{"formula": "PbxV1−xO (x = 0.938)", "sg": "P4/nmm", "case": "random-alloy phase", "xc": "r2SCAN+rVV10", "ΔH_mix [meV atom⁻¹]": 11.1, "interaction parameter Ω [eV per shared site]": 0.379, "mass density [g/cm3]": 9.09, "relative excess volume V^E/V_Vegard [%]": 0.9}
{"formula": "TixZr1−xS3 (x = 0.5)", "sg": "P2_1/m", "case": "random-alloy phase", "xc": "r2SCAN+rVV10", "ΔH_mix [meV atom⁻¹]": 8.8, "interaction parameter Ω [eV per shared site]": 0.140, "mass density [g/cm3]": 3.47, "relative excess volume V^E/V_Vegard [%]": 0.5}
{"formula": "Ti(Te1−xSx)2 (x = 0.7575)", "sg": "P-3m1", "case": "random-alloy phase", "xc": "r2SCAN+rVV10", "ΔH_mix [meV atom⁻¹]": 11.6, "interaction parameter Ω [eV per shared site]": 0.095, "mass density [g/cm3]": 4.03, "relative excess volume V^E/V_Vegard [%]": 3.4}
{"formula": "GeSeS", "sg": "I-42d", "case": "random-alloy phase", "xc": "r2SCAN+rVV10", "ΔH_mix [meV atom⁻¹]": 5.8, "interaction parameter Ω [eV per shared site]": 0.035, "mass density [g/cm3]": 4.03, "relative excess volume V^E/V_Vegard [%]": 0.6}
{"formula": "TixZr1−xS2 (x = 0.487)", "sg": "P-3m1", "case": "random-alloy phase", "xc": "r2SCAN+rVV10", "ΔH_mix [meV atom⁻¹]": 19.4, "interaction parameter Ω [eV per shared site]": 0.233, "mass density [g/cm3]": 3.51, "relative excess volume V^E/V_Vegard [%]": 0.4}
{"formula": "BaZrxBi1−xO3 (x = 0.75)", "sg": "Pm-3m", "case": "random-alloy phase", "xc": "DFT (r2SCAN)", "ΔH_mix [meV atom⁻¹]": 14.9, "interaction parameter Ω [eV per shared site]": 0.398, "mass density [g/cm3]": 6.66, "relative excess volume V^E/V_Vegard [%]": -0.3}
{"formula": "Co2Mn0.75Ti0.25Sn", "sg": "Fm-3m", "case": "random alloy", "xc": "DFT (r2SCAN)", "ΔH_mix [meV atom⁻¹]": 0.8, "interaction parameter Ω [eV per shared site]": 0.016, "net magnetic spin moment μ_spin [μB/atom]": 1.07, "mass density [g/cm3]": 9.00, "relative excess volume V^E/V_Vegard [%]": 0.1}
{"formula": "MgSi(P1−xAsx)2 (x = 0.75)", "sg": "I-42d", "case": "random-alloy phase", "xc": "DFT (r2SCAN)", "ΔH_mix [meV atom⁻¹]": 3.2, "interaction parameter Ω [eV per shared site]": 0.034, "mass density [g/cm3]": 3.29, "relative excess volume V^E/V_Vegard [%]": -0.1}
{"formula": "GaP1−xAsx (x = 0.25)", "sg": "P6_3mc", "case": "random-alloy phase", "xc": "DFT (r2SCAN)", "ΔH_mix [meV atom⁻¹]": 4.6, "interaction parameter Ω [eV per shared site]": 0.049, "mass density [g/cm3]": 4.45, "relative excess volume V^E/V_Vegard [%]": -0.1}
{"formula": "Ag1−xRhx (x = 0.746)", "sg": "Fm-3m", "case": "random-alloy phase", "xc": "DFT (r2SCAN)", "ΔH_mix [meV atom⁻¹]": 191.9, "interaction parameter Ω [eV per shared site]": 1.013, "mass density [g/cm3]": 11.89, "relative excess volume V^E/V_Vegard [%]": -0.2}
{"formula": "CrxNi1−xB (x = 0.25)", "sg": "Cmcm", "case": "random-alloy phase", "xc": "DFT (r2SCAN)", "ΔH_mix [meV atom⁻¹]": 30.2, "interaction parameter Ω [eV per shared site]": 0.322, "mass density [g/cm3]": 6.99, "relative excess volume V^E/V_Vegard [%]": 0.8}
{"formula": "ZrxHf1−xO2 (x = 0.9)", "sg": "P2_1/c", "case": "random-alloy phase", "xc": "DFT (r2SCAN)", "ΔH_mix [meV atom⁻¹]": 0.2, "interaction parameter Ω [eV per shared site]": 0.006, "mass density [g/cm3]": 6.20, "relative excess volume V^E/V_Vegard [%]": 0.0}
{"formula": "PbxCd1−xTe (x = 0.629)", "sg": "Fm-3m", "case": "random-alloy phase", "xc": "r2SCAN+rVV10", "remark": "The semilocal gap was 0.11 eV narrower at other k-points than at the end members' valleys, so the gap is too wide by about that", "ΔH_mix [meV atom⁻¹]": 8.5, "interaction parameter Ω [eV per shared site]": 0.072, "mass density [g/cm3]": 7.86, "relative excess volume V^E/V_Vegard [%]": 0.0}
{"formula": "LaxY1−xNbO4 (x = 0.9)", "sg": "C2/c", "case": "random-alloy phase", "xc": "DFT (r2SCAN)", "ΔH_mix [meV atom⁻¹]": 3.5, "interaction parameter Ω [eV per shared site]": 0.235, "mass density [g/cm3]": 5.82, "relative excess volume V^E/V_Vegard [%]": 0.0}
{"formula": "TiAl1−xGax (x = 0.5)", "sg": "P4/mmm", "case": "random-alloy phase", "xc": "DFT (r2SCAN)", "ΔH_mix [meV atom⁻¹]": -0.6, "interaction parameter Ω [eV per shared site]": -0.005, "net magnetic spin moment μ_spin [μB/atom]": 0.00, "mass density [g/cm3]": 5.08, "relative excess volume V^E/V_Vegard [%]": -0.1}
{"formula": "SrVxRu1−xO3 (x = 0.25)", "sg": "Pm-3m", "case": "random-alloy phase", "xc": "r2SCAN+U", "ΔH_mix [meV atom⁻¹]": -18.4, "interaction parameter Ω [eV per shared site]": -0.491, "net magnetic spin moment μ_spin [μB/atom]": 0.35, "mass density [g/cm3]": 6.22, "relative excess volume V^E/V_Vegard [%]": -0.2}